- SrPd2P3 (space group P21/c): r2SCAN atomic volume 21.7 A^3/atom
- Al2SbAs (space group Pmn21), (110) surface: r2SCAN surface IP 5.31 eV
- TaAu3 (space group P4/mmm): r2SCAN width of the photon-energy range with hyperbolic dispersion 0.00 eV, average interband ε₂ between 800 and 2500 nm 36
- Na (100)/Ta2Se (001) interface: r2SCAN+rVV10 ideal work of separation (W_sep) 0.502 J m-2, minimum atom–atom distance between film and substrate 3.02 Å, contact potential difference Φ(Na) − Φ(Ta2Se) -1.04 eV